DFT results

r²SCAN+rVV10 gives CuC3N3H4Br (space group P-1) an exfoliation energy without layer relaxation of 33.0 meV Å⁻², a stacking period per layer in the parent crystal of 3.87 angstrom and a min. interlayer contact length of 2.74 angstrom.
r²SCAN+rVV10 predicts that Na5P3O10·6H2O (space group P-1) has an exfoliation energy without layer relaxation of 87.5 meV Å⁻², a stacking period per layer in the parent crystal of 10.18 angstrom and a min. interlayer contact length of 1.77 angstrom.